{"formula": "Tb3SiBr3", "sg": "I4132", "xc": "r2SCAN", "median phonon energy weighted by contribution to the resistivity at 77 K [meV]": 9.7}
{"formula": "cubic VN (100) on cubic ZnSe (100)", "xc": "r2SCAN+rVV10 with HSE06 band edges", "remark": "this method failed a lab check: a barrier's change between two metals on one substrate", "φ_Bn [eV]": 0.985, "φ_Bp [eV]": 1.36}
{"formula": "La2YAg3", "sg": "#123", "xc": "r2SCAN", "elastic constant C11 [GPa]": 75.9, "elastic constant C12 [GPa]": 48.0, "elastic constant C13 [GPa]": 52.1, "elastic constant C33 [GPa]": 82.7, "elastic constant C44 [GPa]": 24.1, "elastic constant C66 [GPa]": 28.9}
{"formula": "Zr2RhAu3", "sg": "#99", "case": "(110) facet", "xc": "RPBE", "DFT (RPBE) adsorption energy for O* [eV]": -0.72}
{"formula": "Sr2Hf3O8", "sg": "#12", "case": "strontium antisite on the hafnium site (Sr_Hf), site 4h at 0 0.26 0.5", "xc": "r2SCAN with HSE06 band edges", "(-2/-1) charge transition level above the VBM [eV]": 1.72, "(-2/-1) charge transition level below the CBM [eV]": 4.23}
{"formula": "CaLa2N", "sg": "R3m", "xc": "r2SCAN+rVV10", "reflectance at a wavelength of 450 nm [%]": 32, "reflectance at a wavelength of 550 nm [%]": 41, "reflectance at a wavelength of 633 nm [%]": 50, "reflectance at a wavelength of 650 nm [%]": 51}
{"formula": "La2Rh6BC", "sg": "#225", "xc": "PBEsol", "softest optical mode frequency at q = 0 (negative if unstable) [cm-1]": 77.78}
{"formula": "Rb3PuF7", "sg": "#8", "xc": "r2SCAN+U", "closest Pu–F contact distance [Å]": 2.22, "closest Rb–F contact distance [Å]": 2.75}